DFT results

## C$_{16}$H$_{14}$K$_2$N$_6$O$_5$ (C2, No. 5)
r²SCAN+rVV10 and r²SCAN results
effective LO phonon energy ħω_LO: 29 meV

## PbCaBa (Pnma, No. 62)
DFT-r2SCAN results
effective LO phonon energy ħω_LO: 12 meV

## WZ GaAs
DFT-r2SCAN results
effective LO phonon energy ħω_LO: 36 meV

## Ti2RuPdSb2 (I-42d)
DFT-r2SCAN results
effective LO phonon energy ħω_LO: 33 meV

## Pt$_2$PdZnO$_6$ (Cmmm, No. 65)
DFT-r2SCAN results
effective LO phonon energy ħω_LO: 33 meV

## Li$_2$GeO$_3$ (Cmc2$_1$, No. 36)
DFT-r2SCAN results
effective LO phonon energy ħω_LO: 83 meV

## WCu$_2$Se$_4$ (P$\bar{4}$2m, No. 111)
r²SCAN+rVV10 and r²SCAN results
effective LO phonon energy ħω_LO: 23 meV